| Compound | Symmetry | Theory | Result |
|---|---|---|---|
| intermetallic IrRu | P-3m1, trigonal | DFT-PBEsol | volume of the conventional unit cell (8 atoms) 109.7 Å³ |
| sodium lithium cobalt fluoride Na2LiCoF6 | C2/m, monoclinic | r2SCAN+U | unit-cell volume (Z = 2) 222.0 Å³ |
| aluminum tungsten oxide Al2WO6 | P4_2/mnm, tetragonal | DFT (r2SCAN) | cell volume V 173.2 Å³; number of formula units Z 2 |
| tetragonal spinel LiNbO4Zn | - | DFT-PBE | cell volume V (28 atoms) 318.6 Å³ |
| intermetallic SrCaAu2Ga2 | P-3m1, trigonal | DFT-PBEsol | conventional cell volume (6 atoms) 134.7 Å³ |
| intermetallic LaY3Au2 | P4/mmm, tetragonal | MACE-MPA-0 (machine-learned potential) | cell volume V 164.4 Å³; number of atoms in the cell 6 |
| intermetallic YScAg | I4mm, tetragonal | LAK | volume of the conventional unit cell 155.9 Å³; number of formula units Z 2 |
| AgBa2O6Te | I4/m, tetragonal | DFT (r2SCAN) | cell volume V 295.0 Å³; number of formula units Z 2 |